Simulation summary

We ran r²SCAN on GaFeN8 in P-1 (remark: doubtful: two programs disagree under PBEsol) and found that its energy of mixing from FeN4 and GaN4 in the P-1 structure is 128.0 meV/atom.